Simulation summary

compound; space group; method; remark; result
In4SiGe3O14; R-3m; GGA-PBEsol; -; cell volume (hexagonal axes, 66 atoms) 681.1 Å³
α-sodium thiophosphate; -; PBE0; -; volume of the conventional unit cell (16 atoms) 345.3 Å³
PtPdZr2; Pmn21, no. 31; r²SCAN; -; "unit cell volume (8 atoms) 152.4 Å³; volume per atom 19.05 Å³"
LaCuO2; C2/m; GGA-PBEsol; doubtful: it relaxed to a cell whose proportions differ from the given one's by over 8%; "cell volume V (Z = 2) 141.5 Å³; volume per atom 17.69 Å³"
Cu6Au2Zn; C2/m; r²SCAN; -; "volume of the conventional unit cell 243.2 Å³; number of formula units Z 2"
Ta2FeCoPd4; Cmmm; PET-OMat-S (machine-learned potential); -; "volume of the conventional unit cell 233.8 Å³; number of formula units Z 2"
GaPd2Zr; P63/mmc, no. 194; GGA-PBEsol; -; unit cell volume (8 atoms) 133.7 Å³
SnSrAu2O4; P-3m1, no. 164; LDA; -; "unit cell volume 131.9 Å³; number of formula units Z 1"
Ba2Sr2HfSnS8; Pm; HSE; -; "unit-cell volume 407.1 Å³; number of atoms in the cell 14"
Sc3CO2; C2/m, no. 12; GGA-PBEsol; -; "unit-cell volume 407.9 Å³; number of formula units Z 6; volume per atom 11.33 Å³"
FeMnSe2; P-3m1, no. 164; GGA-PBE; -; unit cell volume (Z = 1) 66.48 Å³
HfCs2Cl2I4; C2/m, no. 12; HSE; -; "unit-cell volume 771.8 Å³; number of formula units Z 2"
V3MoC3; I-43m; r²SCAN; -; "unit cell volume 570.1 Å³; number of atoms in the cell 56"
Ti6ON2; P-31m, no. 162; r²SCAN; -; "volume of the conventional unit cell 109.4 Å³; number of formula units Z 1"
SnCd4SiO8; P2/m, no. 10; SevenNet-0 (machine-learned potential); -; "unit cell volume 172.7 Å³; number of formula units Z 1; volume per atom 12.34 Å³"
Ba3CaGe2O8; P-3m1; r²SCAN; -; "unit cell volume 225.5 Å³; number of formula units Z 1"